Within phonons alone in r²SCAN, at 300 K, CeMg2Si2-type BaPd2As2 is found to have an electron λ_mfp (300 K, r2SCAN) of 9.1 nm.
Within GLLB-SC, ScAlN2 in #123 (-1% [110] uniaxial strain) is found to have a hole effective mass (harmonic mean over directions) of 0.437 m0.